| Formula | Space group | Case | Functional | Result |
|---|---|---|---|---|
| hexagonal Mg(0001) on top of B2 TiRe(110), coincidence cell 2 | - | - | r2SCAN+rVV10 | work of separation per unit area 2.76 J m⁻²; shortest interatomic distance across the interface 2.76 Å; work function of Mg minus that of TiRe -0.929 eV |
| Mo$_2$Eu$_2$O$_7$ | R$\bar{3}$m | - | r2SCAN+U | bulk modulus B 180 GPa |
| cubic AlK$_3$F$_6$ | - | (001)-plane biaxial strain: -1% | GW (G₀W₀@r2SCAN) | computed energy gap 10.66 eV |
| GaNi$_2$S$_3$ | Cc | - | r2SCAN+U and PBEsol+U | static dielectric constant 12.7 |